First-principles data

Formula, Space group, System, Method, Remark, Result
Ge₂TeS, P2₁/m, holes, HSE06 + spin-orbit coupling, -, thermoelectric power (TEP) at 900 K with doping of 1e+18 per cubic centimetre 526 μV K⁻¹; thermoelectric power (TEP) at 900 K with doping of 1e+19 per cubic centimetre 484 μV K⁻¹; thermoelectric power (TEP) at 900 K with doping of 1e+20 per cubic centimetre 298 μV K⁻¹; thermoelectric power (TEP) at 900 K with doping of 1e+21 per cubic centimetre 120 μV K⁻¹
PbFCl-type PrOCl, P4/nmm, at 600 K, r2SCAN, -, κ_L ∥ a (within one 100 nm grain) 3.3 W m⁻¹ K⁻¹; intragranular κ_lat along the b axis (grain size 100 nm) 3.3 W m⁻¹ K⁻¹; lattice thermal conductivity along the c axis within a single 100 nm grain 0.92 W m⁻¹ K⁻¹
MgZnO₂ (magnesium zinc oxide), P3m1, "(112̄0)-oriented surface, MgZnO₂-terminated, with MgZnO₂ beneath, from the bulk band edges", r2SCAN, -, surface electron affinity χ 3.46 eV
HfSb (hafnium antimonide), P2₁3, -, r2SCAN, -, modulus of rigidity 61 GPa; elastic modulus 155 GPa
Ba3Zr2PbO9, P-3m1, -2.25% biaxial strain in the (0001) plane, HSE06, -, calculated energy gap 4.69 eV
defect chalcopyrite HgAl₂S₄, -, -, r2SCAN, -, self-trapped hole level depth 1.32 eV; self-trapped hole (STH) binding energy 0.38 eV
strontium tetraborate, Pmn2₁, -, r2SCAN, -, total magnetic moment per atom 0.00 Bohr magnetons per atom
La₃Rh₂Ag₂Ge₄ (lanthanum rhodium silver germanide), Immm, -, PBEsol, doubtful: it relaxed to a cell whose proportions differ from the given one's by over 8%, electronic density of states near the Fermi level (within about 0.4 eV) 0.605 states/eV per atom